At the r²SCAN+SOC level, barium rhodium silicide (BaRhSi3) [I4mm, tetragonal] shows a N(E) within ~0.2 eV of E_F of 0.367 states/eV per atom.